Calculated properties

Q: What does r²SCAN+rVV10 give for RbKNaBiTe3 (P213)?
A: The volume of the unit cell is 1054 Å³ and the number of formula units Z is 4.

Q: What does DFT (PBEsol) give for GeHf2N4 (No. 11)?
A: The volume of the unit cell is 202.6 Å³ and the number of atoms in the cell is 14.

Q: What does DFT (r2SCAN) give for Ir8NbSb8Sc4V3 (No. 81)?
A: The volume of the unit cell is 473.3 Å³ and the number of atoms in the cell is 24.

Q: What does SevenNet-l3i5 (machine-learned potential) give for ReRu (P-3m1)?
A: The volume of the unit cell is 57.49 Å³ and the number of atoms in the cell is 4.

Task: estimate the DFT (r2SCAN) result for wurtzite mercury(II) telluride (No. 186).
Answer: volume of the unit cell (Z = 2) 142.5 Å³ and volume per atom 35.63 Å³

Q: What does SevenNet-l3i5 (machine-learned potential) give for BrCs3O4S (No. 215)?
A: The volume of the unit cell (Z = 1) is 262.5 Å³.

Q: What does N12 give for AlGa2N2Sb (No. 8)?
A: The volume of the unit cell (12 atoms) is 176.6 Å³.

Q: What does revTPSS give for Cr3Pt (No. 194)?
A: The volume of the unit cell (8 atoms) is 98.38 Å³.

Q: What does DFT (PBE) give for B20 RuGe (P213)?
A: The volume of the unit cell is 116.8 Å³ and the number of atoms in the cell is 8.

Q: What does SCAN give for CHg3Sc (No. 221)?
A: The volume of the unit cell (5 atoms) is 100.5 Å³.

Task: estimate the MACE-MPA-0 (machine-learned potential) result for AsCaCdCl (No. 187).
Answer: volume of the unit cell (4 atoms) 115.9 Å³ and volume per atom 28.98 Å³

Q: What does SevenNet-0 (machine-learned potential) give for HgSeTeZn (No. 156)?
A: The volume of the unit cell is 120.8 Å³, the number of formula units Z is 1 and the volume per atom is 30.20 Å³.

Q: What does DFT (r2SCAN) give for Mn2O12SnTi3 (No. 113)?
A: The volume of the unit cell (36 atoms) is 370.1 Å³.

Task: estimate the DFT (r2SCAN) result for N16SnZr11 (No. 6).
Answer: volume of the unit cell 348.6 Å³ and number of formula units Z 1

Q: What does hybrid DFT (HSE06) give for ordered ZnS0.25Se0.25Te0.5 (No. 8)?
A: The volume of the unit cell is 402.9 Å³ and the number of atoms in the cell is 16.

Q: What does PET-MAD-S 1.6 (machine-learned potential) give for As5In6P (No. 21)?
A: The volume of the unit cell is 670.6 Å³ and the number of atoms in the cell is 24.

Q: What does DFT (LDA) give for magnesium silicon diphosphide (No. 166)?
A: The volume of the unit cell (hexagonal axes) is 195.1 Å³ and the number of formula units Z is 3.

Q: What does PET-OMAD-S (machine-learned potential) give for palladium?
A: The volume of the unit cell (4 atoms) is 58.14 Å³.

Q: What does hybrid DFT (HSE06) give for Cr3Si (Pm-3n)?
A: The volume of the unit cell is 87.99 Å³ and the number of formula units Z is 2.

Task: estimate the DFT (r2SCAN) result for As4GeSr2 (No. 122).
Answer: volume of the unit cell (Z = 4) 775.9 Å³

Task: estimate the optB88-vdW result for LiLaOS (P4/nmm).
Answer: volume of the unit cell (8 atoms) 142.2 Å³ and volume per atom 17.77 Å³

Task: estimate the r²SCAN+rVV10 result for KMoO6V (No. 1).
Answer: volume of the unit cell (18 atoms) 258.7 Å³ and volume per atom 14.37 Å³

Task: estimate the DFT (PBEsol) result for Al8CuPt3Ru4 (No. 139).
Answer: volume of the unit cell 428.6 Å³, number of atoms in the cell 32 and volume per atom 13.39 Å³

Task: estimate the DFT (r2SCAN) result for Au2Cu3Pd3 (No. 65).
Answer: volume of the unit cell (16 atoms) 230.4 Å³ and volume per atom 14.40 Å³

Q: What does r²SCAN+rVV10 give for AuIr2Te4 (No. 227)?
A: The volume of the unit cell is 1403 Å³, the number of atoms in the cell is 56 and the volume per atom is 25.06 Å³.

Task: estimate the DFT (r2SCAN) result for Pd9SnZr2 (No. 123).
Answer: volume of the unit cell 191.9 Å³ and number of atoms in the cell 12

Q: What does DFT (PBEsol) give for PbS4TeZn4 (No. 160)?
A: The volume of the unit cell (hexagonal axes) is 696.1 Å³ and the number of formula units Z is 3.

Q: What does r²SCAN+SOC give for SrGa2Te4 (Cccm)?
A: The volume of the unit cell (28 atoms) is 946.8 Å³.

Q: What does DFT (PBEsol) give for Ga4Al4AsPSb6 (Cm)?
A: The volume of the unit cell is 868.0 Å³, the number of atoms in the cell is 32 and the volume per atom is 27.12 Å³.

Q: What does PET-OMat-S (machine-learned potential) give for RhCu2Al3 (P4/mmm)?
A: The volume of the unit cell is 80.27 Å³ and the number of atoms in the cell is 6.

Task: estimate the DFT (PBEsol) result for O4SbV (No. 65).
Answer: volume of the unit cell (12 atoms) 132.5 Å³

Task: estimate the DFT (LDA) result for TiRuCN (P4/mmm).
Answer: volume of the unit cell (Z = 1) 37.76 Å³